Task: estimate the DFT (r2SCAN) result for Ta2C [Fd-3m] (no spin).
Answer: density 14.92 g/cm^3, E_coh per atom 8.35 eV atom⁻¹ and electronic DOS g(EF) 1.046 per eV per atom
Experimentally, Ta2C (hexagonal) has a density of 15.1 g/cm³ (298 K) and a cohesive energy of 8.58 eV per atom (atomization energy from thermochemical data at 298 K).

Q: What does r²SCAN+rVV10 give for S0.5Te0.43Sb0.07 glass (remark: a learned potential made the glass)?
A: The density is 4.34 g/cm^3.

Q: What does r²SCAN+U give for Ti2RuO6 [P21/c]?
A: The density is 5.14 g/cm^3.

Q: What does DFT (r2SCAN) give for Zr2FeCo6 [C2/m]?
A: The density is 8.26 g/cm^3.

Q: What does r²SCAN+rVV10 give for Ti0.6Si0.2La0.14Hf0.06O1.93 glass (remark: a learned potential made the glass)?
A: The density is 4.42 g/cm^3.

Q: What does DFT (r2SCAN) give for Rh2O3(II)-type Fe2O3 [Pbcn]?
A: The density is 5.47 g/cm^3, the E_compound − E_competing phases is 66 meV/atom and the E_coh per atom is 5.19 eV atom⁻¹.
Measurements on Fe2O3 (R-3c) find a cohesive energy of 5.04 eV per atom (heats of formation). Measurements on Fe2O3 (haematite, R-3c) find a density of 5.2 g/cm³.

Task: estimate the DFT (r2SCAN) result for Ca2Pt8Si [Amm2].
Answer: density 13.88 g/cm^3, E_compound − E_competing phases 31 meV/atom, E_coh per atom 5.70 eV atom⁻¹ and electronic DOS g(EF) 0.43 per eV per atom

Task: estimate the DFT (r2SCAN) result for Na2PdH4 [P4/mmm].
Answer: density 2.93 g/cm^3 and E_coh per atom 2.55 eV atom⁻¹

Task: estimate the DFT (r2SCAN) result for La3Ge2 [P4/mbm].
Answer: density 6.44 g/cm^3

Q: What does DFT (r2SCAN) give for Ca2Ni2In [C2/c]?
A: The density is 4.98 g/cm^3, the E_compound − E_competing phases is 33 meV/atom, the E_coh per atom is 3.45 eV atom⁻¹ and the electronic DOS g(EF) is 0.54 per eV per atom.

Q: What does DFT (r2SCAN) give for InAu2Al [P4/mmm]?
A: The density is 11.98 g/cm^3, the ⟨dNN⟩ is 2.803 Å, the lattice constant a is 3.080 Å, the c-axis lattice parameter is 7.827 Å and the average In-site bond length (14 nearest neighbors) is 3.249 Å.

Task: estimate the r²SCAN+rVV10 result for NaDyO2 [R-3m].
Answer: density 6.66 g/cm^3 and E_compound − E_competing phases 12 meV/atom

Task: estimate the r²SCAN+U result for scheelite-type TbCrO4.
Answer: density 6.43 g/cm^3 and E_compound − E_competing phases 10 meV/atom

Q: What does DFT (r2SCAN) give for Ba7Cu3Nb4O21 [R3]?
A: The density is 6.58 g/cm^3, the E_compound − E_competing phases is 24 meV/atom and the E_coh per atom is 5.86 eV atom⁻¹.

Q: What does r²SCAN+rVV10 give for silicon strontium aluminum oxynitride glass (Si0.6Sr0.26Al0.14O0.652N0.679) (remark: a learned potential made the glass)?
A: The density is 3.382 g/cm^3, the Young's modulus E is 115.728 GPa, the average coordination number of the cations is 4.762, the mean bond length is 2.094 Å and the energy of formation ΔEf is -2.126 eV atom⁻¹.

Q: What does DFT (r2SCAN) give for Dy6TeO12 [R-3]?
A: The density is 8.37 g/cm^3.